Calculated properties

We ran RPBE on T1-pentamolybdenum trisilicide and found that its magnetic moment per atom is 0.00 μ_B/atom.